r2SCAN gives a-Mo₄₂Cu₃₆Al₂₂ (remark: a learned potential made the glass; the alloy has partly unmixed) an electrical resistivity at 300 K from the Kubo-Greenwood formula of 165 uOhm cm. r2SCAN gives melt-quenched amorphous B₄₀Mo₃₇W₁₃N₁₀ (remark: a learned potential made the glass) an electrical resistivity at 300 K from the Kubo-Greenwood formula of 172 uOhm cm.